## NbCoNi2Al4 (space group P4/mmm, No. 123)
PBEsol+DMFT results
electronic heat capacity coefficient γ: 21.792 mJ/(mol K²)